Computed values

Sc2MoZn5 (I4mm, no. 107) by AM05 -> calculated electronic band gap 0.00 eV
Sc4TiTa3N8 (R-3m) by r2SCAN -> luminous transmittance of a 10 nm thick film 57 %, hyperbolic window width 0.18 eV, average interband ε₂ between 800 and 2500 nm 18
A15 V3Sn (Pm-3n) by r2SCAN -> E_form -0.11 eV atom⁻¹ [experiment: formation enthalpy = -66.9 kJ/mol (cubic, 298 K)]
CaCu2S2 (P-3m1, no. 164), Cu_Ca defect by HSE06 -> (0/-) thermodynamic transition level above the valence band edge 0.07 eV, (0/-) thermodynamic transition level below the conduction band edge 2.35 eV
SrAg2F6 (P21/m, no. 11) by r2SCAN -> spacing between the uppermost valence band and the next one of like spin 0.00 eV
ScMg3Pd12 (P4/mmm, no. 123) by r2SCAN -> Sc 3d PDOS per atom integrated over occupied states 1.7, E_F-referenced center of mass of the occupied Sc 3d partial DOS -2.65 eV, Pd 4d PDOS per atom integrated over occupied states 9.4, E_F-referenced center of mass of the occupied Pd 4d partial DOS -2.61 eV
AuI (P42/ncm, no. 138), p-type carriers by HSE06 + spin-orbit coupling -> S at carrier concentration 1e+18 cm⁻³ and T = 300 K 397 μV K⁻¹, S at carrier concentration 1e+19 cm⁻³ and T = 300 K 208 μV K⁻¹, S at carrier concentration 1e+20 cm⁻³ and T = 300 K 68 μV K⁻¹, S at carrier concentration 1e+21 cm⁻³ and T = 300 K 44 μV K⁻¹
LaMg5 (P6/mmm, no. 191) by r2SCAN -> L* (CIELAB colour) 85, a* coordinate in CIELAB color space 1, CIELAB b* 6, C* (CIELAB color) 6
BaPd(SO4)2 (C2/m, no. 12), La_Ba defect by HSE06 -> (+/0) thermodynamic transition level above the valence band edge 1.99 eV, (+/0) thermodynamic transition level below the conduction band edge 1.33 eV
Mg2VO3(PO4) (Cm, no. 8), Mg/V site exchange, charge: 0 by r2SCAN -> antisite pair formation energy (nearby sites) 4.78 eV
Ta2Rh2InSb (I-42d) by r2SCAN -> E above hull 19 meV/atom, cohesive energy (E_coh) 5.76 eV atom⁻¹, density 11.46 g/cm^3, formation energy per atom including spin-orbit coupling -0.473 eV atom⁻¹
Ni3Rh3S8 (R-3m), dilute Fe solute by r2SCAN (remark: it replaces Ni; with a chemical potential of -0.58 eV for the replaced atom) -> enthalpy of solution from the pure element -0.70 eV
Cs2KVBr6 (Fm-3m, no. 225) by MS2 (remark: doubtful: the average over energy may be far from the value at the Fermi level itself, and can even change the other way) -> density of states within about 0.2 eV of the Fermi energy 0.785 states/eV per atom
sillenite-type Bi12GeO20, p-type carriers by HSE06 + spin-orbit coupling -> S at carrier concentration 1e+18 cm⁻³ and T = 900 K 766 μV K⁻¹, S at carrier concentration 1e+19 cm⁻³ and T = 900 K 568 μV K⁻¹, S at carrier concentration 1e+20 cm⁻³ and T = 900 K 370 μV K⁻¹, S at carrier concentration 1e+21 cm⁻³ and T = 900 K 182 μV K⁻¹
EuZn(OH)4·H2O (P-1, no. 2) by HSE06 -> calculated smallest valence-to-conduction band separation at the same k-point 1.17 eV
Sc2CoNi (Fm-3m) by r2SCAN -> shear modulus 64.7 GPa, Young's modulus 161 GPa, lateral contraction ratio ν 0.25, density 5.47 g/cm^3, bulk modulus of elasticity 106 GPa, universal anisotropy index (5G_V/G_R + K_V/K_R − 6) 0.00